| Formula | Symmetry | System | Method | Remark | Result |
|---|---|---|---|---|---|
| O1-NiO2 | P-3m1 | electron carriers | HSE06 with spin–orbit coupling | - | Seebeck coefficient S at T = 300 K and doping concentration 1e+18 cm⁻³ -634 μV K⁻¹; Seebeck coefficient S at T = 300 K and doping concentration 1e+19 cm⁻³ -436 μV K⁻¹; Seebeck coefficient S at T = 300 K and doping concentration 1e+20 cm⁻³ -243 μV K⁻¹; Seebeck coefficient S at T = 300 K and doping concentration 1e+21 cm⁻³ -87 μV K⁻¹ |
| Cd2Ru(CN)6 | P-31m | electrons | HSE06 with spin–orbit coupling | - | Seebeck coefficient S at T = 300 K and doping concentration 1e+18 cm⁻³ -464 μV K⁻¹; Seebeck coefficient S at T = 300 K and doping concentration 1e+19 cm⁻³ -270 μV K⁻¹; Seebeck coefficient S at T = 300 K and doping concentration 1e+20 cm⁻³ -105 μV K⁻¹; Seebeck coefficient S at T = 300 K and doping concentration 1e+21 cm⁻³ -65 μV K⁻¹ |
| AlSe | P63/mmc | holes | r2SCAN with spin–orbit coupling | - | Seebeck coefficient S at T = 300 K and doping concentration 1e+18 cm⁻³ 518 μV K⁻¹; Seebeck coefficient S at T = 300 K and doping concentration 1e+19 cm⁻³ 322 μV K⁻¹; Seebeck coefficient S at T = 300 K and doping concentration 1e+20 cm⁻³ 137 μV K⁻¹ |
| K3V5O14 | P31m | holes | r2SCAN with spin–orbit coupling | - | Seebeck coefficient S at T = 300 K and doping concentration 1e+18 cm⁻³ 767 μV K⁻¹; Seebeck coefficient S at T = 300 K and doping concentration 1e+19 cm⁻³ 568 μV K⁻¹; Seebeck coefficient S at T = 300 K and doping concentration 1e+20 cm⁻³ 370 μV K⁻¹; Seebeck coefficient S at T = 300 K and doping concentration 1e+21 cm⁻³ 170 μV K⁻¹ |
| Hf2Pd2AlBi | I-42d | holes | r2SCAN with spin–orbit coupling | The undoped crystal's own electrons and holes change the coefficient by 10 μV/K or more up to 10¹⁹ per cm³ at 600 K and up to 10²⁰ at 900 K, and the second set's often at heavier doping and lower temperature too. Those values, of which some even have their sign reversed, hang on the gap, and on giving electrons and holes the same relaxation time. HSE06 gives these bands a gap of 0.56 eV | Seebeck coefficient S at T = 300 K and doping concentration 1e+18 cm⁻³ 622 μV K⁻¹; Seebeck coefficient S at T = 300 K and doping concentration 1e+19 cm⁻³ 424 μV K⁻¹; Seebeck coefficient S at T = 300 K and doping concentration 1e+20 cm⁻³ 231 μV K⁻¹; Seebeck coefficient S at T = 300 K and doping concentration 1e+21 cm⁻³ 72 μV K⁻¹ |
| Zn2VN3 | Cmc21 | electrons | r2SCAN with spin–orbit coupling | - | Seebeck coefficient S at T = 300 K and doping concentration 1e+18 cm⁻³ -470 μV K⁻¹; Seebeck coefficient S at T = 300 K and doping concentration 1e+19 cm⁻³ -276 μV K⁻¹; Seebeck coefficient S at T = 300 K and doping concentration 1e+20 cm⁻³ -108 μV K⁻¹; Seebeck coefficient S at T = 300 K and doping concentration 1e+21 cm⁻³ -27 μV K⁻¹ |
| AlPO4 | P6222 | holes | HSE06 with spin–orbit coupling | - | Seebeck coefficient S at T = 300 K and doping concentration 1e+18 cm⁻³ 795 μV K⁻¹; Seebeck coefficient S at T = 300 K and doping concentration 1e+19 cm⁻³ 596 μV K⁻¹; Seebeck coefficient S at T = 300 K and doping concentration 1e+20 cm⁻³ 399 μV K⁻¹; Seebeck coefficient S at T = 300 K and doping concentration 1e+21 cm⁻³ 205 μV K⁻¹ |
| CuY3GeSe7 | P63 | holes | HSE06 with spin–orbit coupling | - | Seebeck coefficient S at T = 300 K and doping concentration 1e+18 cm⁻³ 471 μV K⁻¹; Seebeck coefficient S at T = 300 K and doping concentration 1e+19 cm⁻³ 275 μV K⁻¹; Seebeck coefficient S at T = 300 K and doping concentration 1e+20 cm⁻³ 112 μV K⁻¹; Seebeck coefficient S at T = 300 K and doping concentration 1e+21 cm⁻³ 40 μV K⁻¹ |
| CuBiLa2S5 | Pnma | electron carriers | r2SCAN with spin–orbit coupling | The undoped crystal's own electrons and holes change the coefficient by 10 μV/K or more up to 10¹⁸ per cm³ at 900 K, and the second set's often at heavier doping and lower temperature too. Those values hang on the gap, and on giving electrons and holes the same relaxation time. r2SCAN usually makes a gap too narrow. HSE06 gives these bands a gap of 1.56 eV | Seebeck coefficient S at T = 300 K and doping concentration 1e+18 cm⁻³ -600 μV K⁻¹; Seebeck coefficient S at T = 300 K and doping concentration 1e+19 cm⁻³ -401 μV K⁻¹; Seebeck coefficient S at T = 300 K and doping concentration 1e+20 cm⁻³ -204 μV K⁻¹; Seebeck coefficient S at T = 300 K and doping concentration 1e+21 cm⁻³ -49 μV K⁻¹ |
| TlVO2(SO4)·3H2O | P21 | electrons | HSE06 with spin–orbit coupling | - | Seebeck coefficient S at T = 300 K and doping concentration 1e+18 cm⁻³ -738 μV K⁻¹; Seebeck coefficient S at T = 300 K and doping concentration 1e+19 cm⁻³ -540 μV K⁻¹; Seebeck coefficient S at T = 300 K and doping concentration 1e+20 cm⁻³ -342 μV K⁻¹; Seebeck coefficient S at T = 300 K and doping concentration 1e+21 cm⁻³ -150 μV K⁻¹ |
| orthorhombic BaSi2 | - | holes | HSE06 with spin–orbit coupling | - | Seebeck coefficient S at T = 300 K and doping concentration 1e+18 cm⁻³ 476 μV K⁻¹; Seebeck coefficient S at T = 300 K and doping concentration 1e+19 cm⁻³ 282 μV K⁻¹; Seebeck coefficient S at T = 300 K and doping concentration 1e+20 cm⁻³ 117 μV K⁻¹; Seebeck coefficient S at T = 300 K and doping concentration 1e+21 cm⁻³ 49 μV K⁻¹ |
| WH | P63/mmc | electron carriers | r2SCAN with spin–orbit coupling | The undoped crystal's own electrons and holes change the coefficient by 10 μV/K or more up to 10²¹ per cm³ at 300 K, up to 10²¹ at 600 K and up to 10²¹ at 900 K, and the second set's often at heavier doping and lower temperature too. Those values, of which some even have their sign reversed, hang on the overlap, and on giving electrons and holes the same relaxation time. r2SCAN can close a real gap | Seebeck coefficient S at T = 300 K and doping concentration 1e+18 cm⁻³ 0 μV K⁻¹; Seebeck coefficient S at T = 300 K and doping concentration 1e+19 cm⁻³ 0 μV K⁻¹; Seebeck coefficient S at T = 300 K and doping concentration 1e+20 cm⁻³ 0 μV K⁻¹; Seebeck coefficient S at T = 300 K and doping concentration 1e+21 cm⁻³ -2 μV K⁻¹ |
| Cr2PbK2O8 | R-3m | holes | HSE06 with spin–orbit coupling | The holes are so heavy that they may hop rather than move in bands, which the calculation assumes | Seebeck coefficient S at T = 300 K and doping concentration 1e+18 cm⁻³ 793 μV K⁻¹; Seebeck coefficient S at T = 300 K and doping concentration 1e+19 cm⁻³ 595 μV K⁻¹; Seebeck coefficient S at T = 300 K and doping concentration 1e+20 cm⁻³ 396 μV K⁻¹; Seebeck coefficient S at T = 300 K and doping concentration 1e+21 cm⁻³ 194 μV K⁻¹ |
| FeSi-type RuSi | P213 | holes | r2SCAN with spin–orbit coupling | The undoped crystal's own electrons and holes change the coefficient by 10 μV/K or more up to 10¹⁹ per cm³ at 300 K, up to 10²¹ at 600 K and up to 10²¹ at 900 K, and the second set's often at heavier doping and lower temperature too. Those values, of which some even have their sign reversed, hang on the gap, and on giving electrons and holes the same relaxation time. HSE06 gives these bands a gap of 0.64 eV | Seebeck coefficient S at T = 300 K and doping concentration 1e+18 cm⁻³ -84 μV K⁻¹; Seebeck coefficient S at T = 300 K and doping concentration 1e+19 cm⁻³ 160 μV K⁻¹; Seebeck coefficient S at T = 300 K and doping concentration 1e+20 cm⁻³ 278 μV K⁻¹; Seebeck coefficient S at T = 300 K and doping concentration 1e+21 cm⁻³ 131 μV K⁻¹ |
| Ga2BiBO6 | C2/c | electron carriers | r2SCAN with spin–orbit coupling | - | Seebeck coefficient S at T = 300 K and doping concentration 1e+18 cm⁻³ -659 μV K⁻¹; Seebeck coefficient S at T = 300 K and doping concentration 1e+19 cm⁻³ -461 μV K⁻¹; Seebeck coefficient S at T = 300 K and doping concentration 1e+20 cm⁻³ -264 μV K⁻¹; Seebeck coefficient S at T = 300 K and doping concentration 1e+21 cm⁻³ -86 μV K⁻¹ |
| InLaF6 | Fm-3m | holes | r2SCAN with spin–orbit coupling | - | Seebeck coefficient S at T = 300 K and doping concentration 1e+18 cm⁻³ 713 μV K⁻¹; Seebeck coefficient S at T = 300 K and doping concentration 1e+19 cm⁻³ 515 μV K⁻¹; Seebeck coefficient S at T = 300 K and doping concentration 1e+20 cm⁻³ 320 μV K⁻¹; Seebeck coefficient S at T = 300 K and doping concentration 1e+21 cm⁻³ 141 μV K⁻¹ |
| Ag5LaBa2Se6 | C2/m | holes | HSE06 with spin–orbit coupling | - | Seebeck coefficient S at T = 300 K and doping concentration 1e+18 cm⁻³ 452 μV K⁻¹; Seebeck coefficient S at T = 300 K and doping concentration 1e+19 cm⁻³ 260 μV K⁻¹; Seebeck coefficient S at T = 300 K and doping concentration 1e+20 cm⁻³ 104 μV K⁻¹; Seebeck coefficient S at T = 300 K and doping concentration 1e+21 cm⁻³ 41 μV K⁻¹ |
| BaSe2O5 | P21/c | electron carriers | HSE06 with spin–orbit coupling | - | Seebeck coefficient S at T = 300 K and doping concentration 1e+18 cm⁻³ -676 μV K⁻¹; Seebeck coefficient S at T = 300 K and doping concentration 1e+19 cm⁻³ -478 μV K⁻¹; Seebeck coefficient S at T = 300 K and doping concentration 1e+20 cm⁻³ -279 μV K⁻¹; Seebeck coefficient S at T = 300 K and doping concentration 1e+21 cm⁻³ -87 μV K⁻¹ |
| Ga2SrSiO6 | C2/c | electron carriers | HSE06 with spin–orbit coupling | - | Seebeck coefficient S at T = 300 K and doping concentration 1e+18 cm⁻³ -386 μV K⁻¹; Seebeck coefficient S at T = 300 K and doping concentration 1e+19 cm⁻³ -197 μV K⁻¹; Seebeck coefficient S at T = 300 K and doping concentration 1e+20 cm⁻³ -60 μV K⁻¹ |
| ordered Hf0.5Ti0.5O2 | I41md | electron carriers | r2SCAN with spin–orbit coupling | - | Seebeck coefficient S at T = 300 K and doping concentration 1e+18 cm⁻³ -784 μV K⁻¹; Seebeck coefficient S at T = 300 K and doping concentration 1e+19 cm⁻³ -586 μV K⁻¹; Seebeck coefficient S at T = 300 K and doping concentration 1e+20 cm⁻³ -389 μV K⁻¹; Seebeck coefficient S at T = 300 K and doping concentration 1e+21 cm⁻³ -199 μV K⁻¹ |
| SnAg2Te2Se | Cmc21 | holes | HSE06 with spin–orbit coupling | - | Seebeck coefficient S at T = 300 K and doping concentration 1e+18 cm⁻³ 453 μV K⁻¹; Seebeck coefficient S at T = 300 K and doping concentration 1e+19 cm⁻³ 269 μV K⁻¹; Seebeck coefficient S at T = 300 K and doping concentration 1e+20 cm⁻³ 135 μV K⁻¹; Seebeck coefficient S at T = 300 K and doping concentration 1e+21 cm⁻³ 42 μV K⁻¹ |
| PdMgSr3O6 | R-3c | holes | r2SCAN with spin–orbit coupling | - | Seebeck coefficient S at T = 300 K and doping concentration 1e+18 cm⁻³ 718 μV K⁻¹; Seebeck coefficient S at T = 300 K and doping concentration 1e+19 cm⁻³ 520 μV K⁻¹; Seebeck coefficient S at T = 300 K and doping concentration 1e+20 cm⁻³ 322 μV K⁻¹; Seebeck coefficient S at T = 300 K and doping concentration 1e+21 cm⁻³ 128 μV K⁻¹ |
| SnI2 | C2/m | electron carriers | HSE06 with spin–orbit coupling | - | Seebeck coefficient S at T = 300 K and doping concentration 1e+18 cm⁻³ -391 μV K⁻¹; Seebeck coefficient S at T = 300 K and doping concentration 1e+19 cm⁻³ -204 μV K⁻¹; Seebeck coefficient S at T = 300 K and doping concentration 1e+20 cm⁻³ -90 μV K⁻¹; Seebeck coefficient S at T = 300 K and doping concentration 1e+21 cm⁻³ -31 μV K⁻¹ |
| InBiTe | Pnma | electron carriers | r2SCAN with spin–orbit coupling | The undoped crystal's own electrons and holes change the coefficient by 10 μV/K or more up to 10¹⁹ per cm³ at 600 K and up to 10¹⁹ at 900 K, and the second set's often at heavier doping and lower temperature too. Those values hang on the gap, and on giving electrons and holes the same relaxation time. r2SCAN usually makes a gap too narrow. HSE06 gives these bands a gap of 0.37 eV | Seebeck coefficient S at T = 300 K and doping concentration 1e+18 cm⁻³ -399 μV K⁻¹; Seebeck coefficient S at T = 300 K and doping concentration 1e+19 cm⁻³ -210 μV K⁻¹; Seebeck coefficient S at T = 300 K and doping concentration 1e+20 cm⁻³ -76 μV K⁻¹; Seebeck coefficient S at T = 300 K and doping concentration 1e+21 cm⁻³ -35 μV K⁻¹ |
| Bi2Te2Se | P21/m | holes | HSE06 with spin–orbit coupling | - | Seebeck coefficient S at T = 300 K and doping concentration 1e+19 cm⁻³ 367 μV K⁻¹; Seebeck coefficient S at T = 300 K and doping concentration 1e+20 cm⁻³ 212 μV K⁻¹; Seebeck coefficient S at T = 300 K and doping concentration 1e+21 cm⁻³ 47 μV K⁻¹ |
| Sn3SrTe4 | P4/mmm | electron carriers | HSE06 with spin–orbit coupling | - | Seebeck coefficient S at T = 300 K and doping concentration 1e+18 cm⁻³ -235 μV K⁻¹; Seebeck coefficient S at T = 300 K and doping concentration 1e+19 cm⁻³ -106 μV K⁻¹; Seebeck coefficient S at T = 300 K and doping concentration 1e+20 cm⁻³ -65 μV K⁻¹ |
| AlSrB3O7 | Cmme | holes | r2SCAN with spin–orbit coupling | - | Seebeck coefficient S at T = 300 K and doping concentration 1e+18 cm⁻³ 653 μV K⁻¹; Seebeck coefficient S at T = 300 K and doping concentration 1e+19 cm⁻³ 456 μV K⁻¹; Seebeck coefficient S at T = 300 K and doping concentration 1e+20 cm⁻³ 269 μV K⁻¹; Seebeck coefficient S at T = 300 K and doping concentration 1e+21 cm⁻³ 132 μV K⁻¹ |
| Ba2ZrSe2S2 | I4/mmm | electrons | r2SCAN with spin–orbit coupling | The undoped crystal's own electrons and holes change the coefficient by 10 μV/K or more up to 10¹⁸ per cm³ at 600 K and up to 10¹⁹ at 900 K, and the second set's often at heavier doping and lower temperature too. Those values hang on the gap, and on giving electrons and holes the same relaxation time. r2SCAN usually makes a gap too narrow. HSE06 gives these bands a gap of 1.03 eV | Seebeck coefficient S at T = 300 K and doping concentration 1e+18 cm⁻³ -449 μV K⁻¹; Seebeck coefficient S at T = 300 K and doping concentration 1e+19 cm⁻³ -251 μV K⁻¹; Seebeck coefficient S at T = 300 K and doping concentration 1e+20 cm⁻³ -69 μV K⁻¹ |
| Sc2TeO6 | P321 | holes | r2SCAN with spin–orbit coupling | The holes are so heavy that they may hop rather than move in bands, which the calculation assumes | Seebeck coefficient S at T = 300 K and doping concentration 1e+18 cm⁻³ 761 μV K⁻¹; Seebeck coefficient S at T = 300 K and doping concentration 1e+19 cm⁻³ 563 μV K⁻¹; Seebeck coefficient S at T = 300 K and doping concentration 1e+20 cm⁻³ 365 μV K⁻¹; Seebeck coefficient S at T = 300 K and doping concentration 1e+21 cm⁻³ 172 μV K⁻¹ |
| chalcopyrite GaAgS2 | I-42d | electron carriers | r2SCAN with spin–orbit coupling | - | Seebeck coefficient S at T = 300 K and doping concentration 1e+18 cm⁻³ -278 μV K⁻¹; Seebeck coefficient S at T = 300 K and doping concentration 1e+19 cm⁻³ -110 μV K⁻¹; Seebeck coefficient S at T = 300 K and doping concentration 1e+20 cm⁻³ -30 μV K⁻¹ |
| Cu2ZnSiSe2S2 | C2 | electrons | HSE06 with spin–orbit coupling | - | Seebeck coefficient S at T = 300 K and doping concentration 1e+18 cm⁻³ -287 μV K⁻¹; Seebeck coefficient S at T = 300 K and doping concentration 1e+19 cm⁻³ -116 μV K⁻¹; Seebeck coefficient S at T = 300 K and doping concentration 1e+20 cm⁻³ -41 μV K⁻¹ |
| 8H-SiC | P63mc | electrons | HSE06 with spin–orbit coupling | - | Seebeck coefficient S at T = 300 K and doping concentration 1e+18 cm⁻³ -476 μV K⁻¹; Seebeck coefficient S at T = 300 K and doping concentration 1e+19 cm⁻³ -282 μV K⁻¹; Seebeck coefficient S at T = 300 K and doping concentration 1e+20 cm⁻³ -116 μV K⁻¹; Seebeck coefficient S at T = 300 K and doping concentration 1e+21 cm⁻³ -30 μV K⁻¹ |